DFT results

SnSbTe (space group #129) by r2SCAN+rVV10 => unit cell volume 181.3 Å³, number of atoms in the cell 6
TiSn (space group #194) by r²SCAN => unit cell volume 107.8 Å³, number of formula units Z 2
ZnCu2Ag12 (space group Immm) by MACE-MPA-0 (machine-learned potential) => unit cell volume (Z = 2) 512.1 Å³
HgP2 (space group #33) by PET-OMat-S+D3(BJ) (machine-learned potential) => unit cell volume 273.7 Å³, number of formula units Z 4, volume per atom 22.80 Å³
WSnO4 (space group Pnna) by MACE-MPA-0 (machine-learned potential) => unit cell volume 348.8 Å³, number of formula units Z 4
SrCuSn2Ge (space group #107) by GGA-PBEsol => unit cell volume (10 atoms) 231.5 Å³
LaAgCd (space group P-62m) by r²SCAN => unit cell volume (9 atoms) 231.1 Å³
Zr2RuIn (space group #123) by vdW-DF2 => unit cell volume (4 atoms) 86.97 Å³